First-principles data

Compound, Space group, System, Method, Remark, Result
Cs2N3I, P4/mbm, -, r²SCAN+D3(BJ), -, electron band mass 0.63 mₑ
aragonite (CaCO₃), -, -, r²SCAN0, -, calculated smallest direct gap 7.49 eV
Al6 Ni4 Si1 Zn3, P6₃/mmc, -, DFT (r2SCAN), -, E_form -0.37 eV atom⁻¹
CaCoMnGe2, I-4m2, "(100) surface, 3.9 Å film", DFT (LDA), -, E_vac − EF 3.95 eV
S1 Sc2 Te1, R3m, +1% (112̄0) biaxial strain, DFT (r2SCAN), -, volume 21.4 Å3/atom
Bi2CoTiO6, Pm, -, r²SCAN+U, -, antiferromagnetic-to-paramagnetic transition temperature 6.6 K; magnetic ordering temperature in the mean-field approximation 11 K; paramagnetic Curie temperature θp -10 K; magnon bandwidth 1.9 meV; largest spin-wave velocity 1.1 km/s; min. magnon speed 0.42 km/s
SrPdSb, P-6m2, +2% uniaxial strain along [1-100], DFT (PBEsol), without LO-TO splitting, highest-frequency Γ mode without LO–TO splitting 192 cm-1
B1 Ga1 Na2 Se4, I4̄, -, r²SCAN + SOC, -, valence-band spin splitting Δv 11 meV; k-linear spin-splitting coefficient of the valence band 0.20 eV Å; magnitude of the conduction-band spin splitting 0.00 meV
TiNiC, P-62m, -, SevenNet-l3i5 (machine-learned potential), -, Hill-averaged shear modulus GH 54.52 GPa; E_Hill 149.4 GPa; C11 233.1 GPa; C12 175.8 GPa; C13 159.1 GPa; C33 272.1 GPa
(022̄1) N4 O3 Sc7 surface, R3, -, DFT (r2SCAN), -, surface energy 1.79 J m⁻²
Co3 Fe3 Mn1, R3m, -, MEAM (force field), without LO-TO splitting, highest-frequency Γ mode without LO–TO splitting 277 cm-1
Ca2MoO5, C2, at 9 GPa, hybrid DFT (HSE06), without LO-TO splitting, highest-frequency Γ mode without LO–TO splitting 868 cm-1
Au2ZnAl2, Pmmn, (101) surface, DFT (r2SCAN), -, E_vac − EF 4.51 eV
RbBa2Sr2Ca2H5S4, Ccce, (100) surface, DFT (r2SCAN), -, surface energy 0.42 J m⁻²
Ag2 Cd1 Ge1 Se3 Te1, Cm, -, r²SCAN+rVV10, -, energy above the convex hull 40 meV atom⁻¹; cohesive energy of the solid 3.08 eV atom⁻¹; volumetric mass density 5.84 g/cm³; formation energy with SOC -0.285 eV atom⁻¹
tetragonal perovskite KMnF₃, I4/mcm, -, r²SCAN+U, -, main component Vzz of the EFG tensor at K -0.81 ×10²¹ V/m²; electric field gradient asymmetry η at the potassium nucleus 0.00; K quadrupolar coupling magnitude 1.18 MHz; highest-frequency K NQR line 0.592 MHz; main component Vzz of the EFG tensor at Mn 0.25 ×10²¹ V/m²; electric field gradient asymmetry η at the manganese nucleus 0.00
Ag1 Au1 Pd8, P2/m, -, DFT (r2SCAN), -, mean distance d_avg of the 12 nearest atoms from the Pd site 2.786 Å
Na₂MgAlF₇ weberite, -, -, DFT (r2SCAN), -, mean Bader effective charge QB of Na 0.92 e; mean Bader effective charge QB of Mg 1.79 e; mean Bader effective charge QB of Al 2.64 e; mean Bader effective charge QB of F -0.90 e
Cr5 Se8, C2/m, -, DFT (r2SCAN), -, 3d orbital population per Cr atom (occupied states) 4.8; occupied Cr 3d band centre relative to EF -2.09 eV; 4p orbital population per Se atom (occupied states) 4.5; occupied Se 4p band centre relative to EF -2.79 eV
Ca2 Ge3 Pt4 Ta1, P4̄m2, -, DFT (r2SCAN), -, Fermi-level density of states 0.64 per eV per atom
Pd1 Si2 Y1 Zn1, I4̄m2, -, DFT (r2SCAN), -, G 70.4 GPa; Young's modulus (Y) 178 GPa; ν 0.26; volumetric mass density 6.26 g/cm³; modulus of hydrostatic compression 123 GPa; universal anisotropy factor AU 0.19
SrPbBi2TiNb2O12, I4mm, -, DFT (r2SCAN), -, conduction-band effective mass parallel to the ab plane 0.32 mₑ
F1 Mn1 O1, P4₁2₁2, -, r²SCAN + SOC, -, spin magnetization μ₀M 1.44 T
Be2 Ge1 O4, I4̄2d, -, PBE0, -, calculated Eg 6.77 eV